Simulation summary

- CaAlGeH [P3m1], gap: HSE06, wavelength: 589, thickness: 500: r²SCAN+rVV10 with independent particles and HSE06's gap IPA optical dielectric constant 11.75
- K1 Nb1 Se2 [No. 194]: r²SCAN+rVV10 with independent particles and r²SCAN+rVV10's gap IPA optical dielectric constant 11.52, polarization anisotropy of the absorption onset 0.43 eV
- Y6PtI10 [P-1]: r²SCAN+rVV10 with independent particles and HSE06's gap IPA optical dielectric constant 7.03, polarization anisotropy of the absorption onset 0.05 eV, theoretical maximum solar cell efficiency for a film 30 nm thick 14.7 %, α at λ = 589 nm 12.00 per μm
- Mg1 Na5 Sb1 Sn1 [No. 160]: r²SCAN+rVV10 with independent particles and r²SCAN+rVV10's gap IPA optical dielectric constant 13.55, polarization anisotropy of the absorption onset 0.27 eV
- Na4HgP2 [R-3m]: r²SCAN+rVV10 with independent particles and r²SCAN+rVV10's gap IPA optical dielectric constant 6.37, polarization anisotropy of the absorption onset 0.17 eV
- Al2 Ca1 P2 [No. 194]: an independent-particle absorption spectrum (r²SCAN, shifted to HSE06's gap) IPA optical dielectric constant 8.80, long-wavelength birefringence in the independent-particle approximation 0.083, static refractive index in the independent-particle approximation 2.97, polarization anisotropy of the absorption onset 0.17 eV, calculated absorption onset relative to the band gap 1.64 eV